Simulation summary

crystal	theory	remark	work of separation [J/m2]
tetragonal diiron boride (101) on top of cubic zinc selenide (110)	r2SCAN+rVV10	this method failed a lab check: work of separation	1.33
MgCu2-type ScNi2(111) on top of rhombohedral sodium nitrate (0001)	r2SCAN+rVV10	this method failed a lab check: work of separation	6.58